Simulation summary

Hf3S2Se2Te2 (C2/m, no. 12) | r2SCAN+D3(BJ) | conventional cell volume: 483.2 Å³ | number of formula units Z: 2
Ag2PbHfSe4 (C2, no. 5) | DFT (PBE) | volume of the unit cell (Z = 2): 493.2 Å³
ordered In0.5Ga0.5P (P3m1, no. 156) | GFN1-xTB (tight binding) | unit cell volume (4 atoms): 96.44 Å³
Si3SnGe2 (Cm, no. 8) | GFN1-xTB (tight binding) | unit-cell volume (Z = 4): 578.6 Å³
YRhGa (Pnma, no. 62) | DFT (r2SCAN) | cell volume V (Z = 4): 226.0 Å³
W3Ge2Si4 (Fmm2, no. 42) | DFT (PBE) | unit cell volume: 513.9 Å³ | number of formula units Z: 4 | volume per atom: 14.27 Å³
Li4BaSr3P4 (C2/m) | PET-OMAD-S (machine-learned potential) | unit cell volume: 536.6 Å³ | number of formula units Z: 2
Cd5Mg3S7Te (Cm, no. 8) | SG4 | cell volume V: 796.9 Å³ | number of formula units Z: 2
Co (Fm-3m, no. 225) | MACE-MPA-0 (machine-learned potential) | unit cell volume: 43.60 Å³ | number of atoms in the cell: 4
InGaN2 (Pmn2_1, no. 31) | MACE-MPA-0 (machine-learned potential) | volume of the conventional unit cell: 109.8 Å³ | number of formula units Z: 2
PbCdSe2 (P3m1, no. 156) | PET-OMAD-S (machine-learned potential) | cell volume (Z = 1): 131.4 Å³ | volume per atom: 32.85 Å³
Ca2AlGaO5 (Cm, no. 8) | SevenNet-l3i5 (machine-learned potential) | unit-cell volume: 439.0 Å³ | number of formula units Z: 4 | volume per atom: 12.19 Å³
V2W2O11 (R-3m, no. 166) | rVV10 | volume of the unit cell (hexagonal axes, Z = 3): 642.8 Å³
Co2CdSi (P4/mmm, no. 123) | DFT (PBE) | unit cell volume: 51.07 Å³ | number of atoms in the cell: 4
Ca6GeN2Se (Cmmm, no. 65) | DFT (r2SCAN) | unit cell volume: 433.8 Å³ | number of formula units Z: 2
Te (Pm-3m, no. 221) | r2SCAN+rVV10 | unit cell volume: 32.00 Å³ | number of atoms in the cell: 1 | volume per atom: 32.00 Å³
Li4Ba6Sr6Ag2Sc6Hf3O24Te6 (F222) | DFT (r2SCAN) | unit cell volume (228 atoms): 3944 Å³
Ba2CdF6 (I4/mmm, no. 139) | SevenNet-0 (machine-learned potential) | unit cell volume: 318.5 Å³ | number of atoms in the cell: 18
Pb2AlNbO6 (I4/m, no. 87) | DFT (PBEsol) | cell volume (20 atoms): 239.5 Å³
InGa2As3 (I-4m2, no. 119) | GFN1-xTB (tight binding) | unit cell volume: 294.3 Å³ | number of atoms in the cell: 12
CdZnSe2 (P-4m2, no. 115) | PET-OMAD-S (machine-learned potential) | unit cell volume: 100.5 Å³ | number of formula units Z: 1 | volume per atom: 25.13 Å³
HfPt3Si4 (Pm) | PET-OMAD-S (machine-learned potential) | volume of the conventional unit cell: 125.7 Å³ | number of atoms in the cell: 8 | volume per atom: 15.71 Å³
RbIrS2 (R-3m, no. 166) | WC | cell volume (hexagonal axes): 246.6 Å³ | number of formula units Z: 3 | volume per atom: 20.55 Å³
CdZn3O4 (Pm) | SevenNet-l3i5 (machine-learned potential) | unit cell volume: 107.8 Å³ | number of atoms in the cell: 8 | volume per atom: 13.47 Å³